DFT results

* Ca3Cu2Zn2As4 (space group P-3m1, #164): DFT (r2SCAN) volume 20.3 Å³/atom